monoclinic Na9AcSi4S12 in C2, No. 5 / r2SCAN / energy above the convex hull: 0.0 meV/atom / cohesive energy E_c: 3.94 eV atom⁻¹ / crystal density: 2.67 g/cc / formation enthalpy with spin-orbit coupling: -1.352 eV atom⁻¹